DFT results

DFT (r2SCAN) gives Ca2Ir3Sn5 [Cmc21] a ΔE_hull of 35 meV atom⁻¹, an E_coh of 4.72 eV atom⁻¹, a N(E_F) of 0.52 per eV per atom, a γ_band of 12.2 mJ/(mol K²), a theoretical density of 9.75 g/cc and a spin-orbit-corrected formation energy per atom of -0.522 eV atom⁻¹.
PBEsol+DMFT gives NiB4 [R-3m] (-2% biaxial strain in the (0001) plane) a Sommerfeld parameter γ of 1.760 mJ/(mol K²).
PBEsol+DMFT predicts that HfPdCo [I4mm] has a Sommerfeld parameter γ of 43.77 mJ/(mol K²).
DFT (r2SCAN) predicts that PdPtAgSb [F-43m] has a ΔE_hull of 93 meV atom⁻¹, an E_coh of 4.02 eV atom⁻¹, a N(E_F) of 0.35 per eV per atom, a γ_band of 3.28 mJ/(mol K²), a theoretical density of 12.78 g/cc and a spin-orbit-corrected formation energy per atom of -0.189 eV atom⁻¹.
DFT-PBEsol gives SnSi4C5 [I-4m2] a lowest optical phonon frequency at Γ (imaginary shown as negative) of 139.6 cm-1, an average linear thermal expansion coefficient at room temperature of 2.515 ×10⁻⁶ K⁻¹, a heat-capacity-weighted average of the mode Grüneisen parameters at room temperature of 0.699, a Cp (300 K) of 148.5 J/(mol K) and a standard entropy at 298.15 K of 115.1 J/(mol K).
DFT (r2SCAN) gives MgIr2Zn3Ge2 [P3m1] a ΔE_hull of 0.0 meV atom⁻¹, an E_coh of 3.87 eV atom⁻¹, a N(E_F) of 0.17 per eV per atom, a γ_band of 3.28 mJ/(mol K²), a theoretical density of 9.86 g/cc and a spin-orbit-corrected formation energy per atom of -0.345 eV atom⁻¹.
DFT (r2SCAN) predicts that Sc4MgRhCu2 [R-3m] has a ΔE_hull of 37 meV atom⁻¹, an E_coh of 4.26 eV atom⁻¹, a N(E_F) of 0.72 per eV per atom, a γ_band of 13.68 mJ/(mol K²) and a theoretical density of 4.94 g/cc.
r²SCAN, quasi-harmonic to first order, at constant pressure, with the electrons' part, if any gives MnCo2B4 [Immm] a constant-pressure heat capacity C_p at room temperature computed with the r2SCAN functional of 123.9 J/(mol K).